Calculations on Ga3 O7 V1 (space group R3m) with AFQMC on the volume (with the RPA's size correction) yield a bulk modulus by AFQMC of 149.6 GPa, a volume by AFQMC of 11.99 Å³ per atom and a correction by AFQMC to the volume of 1.0 %.

With AFQMC on the volume (with the RPA's size correction), we obtain for half-Heusler LiCdAs a bulk modulus by AFQMC of 61.5 GPa, a volume by AFQMC of 20.40 Å³ per atom and a correction by AFQMC to the volume of -1.1 %.